At the r2SCAN level, tetragonal Ru2LuGeSi (I4mm) shows a unit-cell volume (10 atoms) of 166.9 Å³.
At the r²SCAN+rVV10 level, trigonal ZrScTe2 (P-3m1) shows a unit-cell volume of 97.72 Å³ and a number of atoms in the cell of 4.
At the r2SCAN level, rhombohedral YAgK2I6 (R3) shows a conventional cell volume (hexagonal axes, 30 atoms) of 1248 Å³.
At the PET-MAD-S 1.6 (machine-learned potential) level, tetragonal Mo6TaTi (P4/mmm) shows a cell volume (Z = 1) of 127.4 Å³.
At the r²SCAN+rVV10 level, rhombohedral PbMgB2O6 (R-3) shows a volume of the unit cell (hexagonal axes) of 301.2 Å³ and a number of formula units Z of 3.
According to SevenNet-l3i5 (machine-learned potential), Sc6In2CN (Fm-3m) has a cell volume V of 736.0 Å³, a number of atoms in the cell of 40 and a volume per atom of 18.40 Å³.
According to PET-OMAD-S (machine-learned potential), rhombohedral CdPbSe2 (R-3m) has a unit cell volume (hexagonal axes) of 302.2 Å³, a number of atoms in the cell of 12 and a volume per atom of 25.19 Å³.
At the r2SCAN level, ScCo6As4 (P-6m2) shows a unit cell volume (11 atoms) of 141.9 Å³ and a volume per atom of 12.90 Å³.
According to PBEsol, Cd3HgTe4 (P-43m) has a unit cell volume of 276.1 Å³, a number of atoms in the cell of 8 and a volume per atom of 34.51 Å³.
At the PBEsol level, monoclinic Au4Cd3MgBa3 (Cm) shows a volume of the conventional unit cell of 575.9 Å³ and a number of atoms in the cell of 22.
At the CHGNet 0.3.0 (machine-learned potential) level, cubic Li4Ag3NaS4 (P-43m) shows a unit cell volume of 222.8 Å³ and a number of atoms in the cell of 12.
At the PET-OMAD-S+D3(BJ) (machine-learned potential) level, monoclinic indium monotelluride (C2/m) (remark: doubtful: it relaxed to a cell whose proportions differ from the given one's by over 8%) shows a cell volume of 221.9 Å³ and a number of formula units Z of 4.